Simulation summary

[r²SCAN] trigonal HfZrBiP [P-3m1, No. 164]: unit cell volume = 173.0 Å³, number of atoms in the cell = 8